As measured, LaMnNi4 (P6/mmm) has a formation enthalpy of -133.9 kJ/mol (298 K). LaMnNi4 (P-6m2, No. 187) was studied in r²SCAN, where its energy of formation equals -0.23 eV/atom.
WNb (Pm-3m, No. 221) (at the lattice parameters of WMo) was studied in PBEsol (remark: without LO-TO splitting), where its top optical phonon equals 262 cm-1.
Experiment gives Cu2SiS3 (Cc) a density of 3.63 g/cm³ (low-temperature). Within r²SCAN+rVV10, monoclinic Cu2SiS3 is found to have a density of 4.04 g/cm³, an energy above competing phases of 3 meV/atom and a cohesive energy of 4.27 eV/atom.
NaBF4 (I-4) was studied in r²SCAN+rVV10, where its net moment equals 0.00 μB/atom.
As measured, FeSe2 (oP6, Pnnm) has a = 4.8 Å (on the paper's own axes). As measured, unstrained FeSe2 (ferroselite, Pnnm) has a density of 7.07 g/cm³ (calculated from unit cell, X-ray density). Within PBEsol, marcasite-type FeSe2 (Pnnm, No. 58) (-2.4% isotropic strain within the (100) plane) is found to have a lattice constant a of 4.803 Å, a lattice constant b of 5.558 Å, a lattice constant c of 3.464 Å, a density of 7.680 g/cm³, a mean distance to the nearest neighbour of 2.294 Å and a shortest distance from Fe to its first shell of neighbours of 2.294 Å.
Sc4Ir7Si6 (Im-3m, No. 229) was studied in r²SCAN, where its energy of formation equals -1.13 eV/atom.
Within r²SCAN, Ta2VN3 (P-6, No. 174) is found to have an elastic constant C44 of 177.1 GPa, a Drude plasma energy (mean over directions) of 2.787 eV, a Drude plasma energy (in the basal plane) of 2.810 eV, a Drude plasma energy (along c) of 2.740 eV, a resistivity times mean free path, ρλ (mean over directions) of 31.76 10⁻¹⁶ Ω m² and a resistivity times mean free path, ρλ (in the basal plane) of 30.05 10⁻¹⁶ Ω m².
Within r²SCAN, PtCoSi4 (R-3m) (at 10 GPa) is found to have a lattice constant a of 3.800 Å, a lattice constant c of 19.33 Å, a density of 7.548 g/cm³, a mean distance to the nearest neighbour of 2.278 Å and a mean distance from the Pt site to its 8 nearest neighbours of 2.440 Å.
Within r²SCAN, BaBr2Cl4 (I422, No. 97) is found to have an energy of formation of -1.22 eV/atom.
La3Au4Ge4 (Immm) was studied in r²SCAN, where its density equals 9.96 g/cm³, its energy above competing phases equals -4 meV/atom, its cohesive energy equals 4.56 eV/atom and its states at Fermi level equals 0.34 per eV per atom.
When CaAs2O6 (P-31m) is measured, the refractive index is 1.629 (at 589 nm, least principal value). Within r²SCAN, of the electrons alone, CaAs2O6 (P-31m, No. 162) is found to have a birefringence of 0.170 and a refractive index of 1.832.
CuAlSn2As4 (I-4) was studied in HSE06, where its net moment equals 0.00 μB/atom.
Li2Y3CuGe3 (P-6m2) was studied in r²SCAN, where its density equals 5.27 g/cm³, its energy above competing phases equals 74 meV/atom, its cohesive energy equals 4.18 eV/atom and its states at Fermi level equals 0.19 per eV per atom.
Within anisotropic Eliashberg theory in r²SCAN, BaNb4O5F (P4/mmm, No. 123) is found to have a superconducting temperature by anisotropic Eliashberg theory in r2SCAN of 0.2 K.
In experiments on Li0.5Fe2Cr0.5O4 (alloy, spinel), the saturation moment per atom is 0.231 μB. Within PBE+U, LiFe4CrO8 (C2/m, No. 12) is found to have a net moment of 0.21 μB/atom.
Within WC, hcp Hf (P63/mmc, No. 194) (at a pressure of 3 GPa) is found to have a density of states within about 0.2 eV of the Fermi level of 0.789 states/eV per atom and a mean Fermi velocity of 3.498 10⁵ m/s.
TlLaSe2 (P63/mmc) was studied in r²SCAN+rVV10, where its density-of-states mass of the electrons equals 3.35 mₑ, its electron mass in the lightest direction equals 1.12 mₑ, its electron mass in the heaviest direction equals 2.21 mₑ, its electrons' distance to the next band at their edge equals 0.06 eV, its density-of-states mass of the holes equals 0.39 mₑ and its hole mass in the lightest direction equals 0.27 mₑ.
Within r²SCAN+rVV10, NaHCl2 (R-3m) is found to have a volume of 22.1 Å³/atom.
TiSiC2 (P-4m2, No. 115) (+2% isotropic strain within the (110) plane) was studied in PBEsol, where its volume equals 11.7 Å³/atom.
Within HSE06@PBE, the (010) surface of GeHfO4 (P21/m) (3.9 Å film) is found to have a calculated band gap of 6.30 eV.
Within r²SCAN, Ti2NbAu (Fm-3m, No. 225) is found to have a density of 9.68 g/cm³, a cohesive energy of 5.04 eV/atom and a states at Fermi level of 0.48 per eV per atom.
KNi2S3 (P-3m1, No. 164) was studied in HSE06, where its calculated least direct gap equals 1.47 eV.
Within r²SCAN+rVV10, Ni5V2O8F4 (C2/m, No. 12) is found to have a density of 4.87 g/cm³, an energy above competing phases of 17 meV/atom and a cohesive energy of 5.27 eV/atom.
Within WC, ScAlN2 (P3m1) (at 9 GPa) is found to have a calculated band gap of 3.24 eV.
Na2HfSe3 (C2/c, No. 15) was studied in HSE06, where its calculated band gap equals 2.44 eV.
Within r²SCAN+D4, GeBrCl4 (P1, No. 1) is found to have a volume of 30.7 Å³/atom.
RbAgHgTe2 (Cccm, No. 66) was studied in HSEsol, where its calculated band gap equals 1.30 eV.
BaAg2GeS4 (I-42m, No. 121) was studied in r²SCAN, where its net moment equals 0.00 μB/atom.
rock-salt TiC (Fm-3m) was studied in PBE, where its density of states within about 0.2 eV of the Fermi level equals 0.147 states/eV per atom.
Within PET-OMAD-S (machine-learned potential), ordered Sr0.5Ca0.5F2 (P4/mmm, No. 123) is found to have a bulk modulus of 78 GPa.
Within r²SCAN, NaAlSi (P4/nmm, No. 129) is found to have a density of 2.10 g/cm³, an energy above competing phases of -102 meV/atom, a cohesive energy of 3.26 eV/atom and a states at Fermi level of 0.13 per eV per atom.
Within PBEsol, ferroelectric NaNO2 ((010) biaxial strain, ε_∥ = +1%, ε_⊥ = 0) is found to have an energy relative to the unstrained cell of 0.071 meV/atom and a mean in-plane stress, positive in tension of 0.563 GPa.